At the r²SCAN+rVV10 level, AgGaP2S6 in C2 shows a mh* (∥ b) of 0.56 m₀, an effective hole mass 10° away from the [101] direction of 1.1 m₀ and an effective hole mass 3° away from the [10−1] direction of 5.0 m₀.

According to r²SCAN+U, KCoCrF6 in P-1 has a hole eff. mass (3° from a) of 9.7 m₀.